Crystal, Symmetry, System, Theory, Result
cesium mercury iodide Cs2Hg3I8, #8, -, r2SCAN+rVV10, magnetic moment 0.0 μB per atom
GeSi3, #156, -, GFN1-xTB (tight binding), calculated E_g 0.4 eV
GeSi2, #164, (0001) in-plane biaxial strain of -2%, GW (G0W0 from PBEsol), calculated E_g 0.8 eV
calcium gallium aluminum silicide CaGaAlSi2, #156, -, r2SCAN, magnetic moment 0.0 μB per atom